DFT results

DFT-r2SCAN run on W₅MoAl₂ [P4̄m2] finished: phonon contribution to the basal-plane electrical resistivity at room temperature = 23.52 uOhm cm, ρ_ph(300 K) along c = 21.30 uOhm cm, electron-phonon coupling constant λ = 0.412, electronic mean free path ℓ at room temperature = 6.074 nm
r²SCAN+rVV10 shifted to the HSE06 gap run on CsBaVS₄ [Pnma] finished: calculated absorption edge offset above E_g = 0.15 eV, direct absorption edge (α = 10 μm⁻¹) = 2.84 eV, direct-transition absorption coefficient α(589 nm) = 0.00 per μm, ideal PCE at 0.5 μm absorber thickness (direct transitions only) = 11.3 %
DFT-r2SCAN run on Ba₂TaN₃ (010) surface [C2/c], 2 Ba termination above 2 N, 2 Ba and 2 N, from the bulk band edges finished: surface ionisation energy = 2.3 eV
HSE06+SOC run on B1 lead telluride, free carriers (electrons) finished: maximum PF/τ at room temperature = 5.1 ×10¹⁰ W/(m K² s), maximum PF/τ at 600 K = 21 ×10¹⁰ W/(m K² s), maximum PF/τ at 900 K = 50 ×10¹⁰ W/(m K² s)